{"formula": "Rb₃P₆N₁₁", "sg": "P4₁32", "xc": "r2SCAN", "compression modulus [GPa]": 69}
{"formula": "silver gallium tin selenide (AgGaSnSe₄)", "sg": "I4̄", "xc": "HSE06", "calculated lowest direct bandgap [eV]": 1.83, "calculated band gap with SOC [eV]": 1.71, "calculated smallest direct gap including spin–orbit coupling (SOC) [eV]": 1.71, "experiment": "AgGaSnSe4 (tetragonal): band gap 1.7 eV"}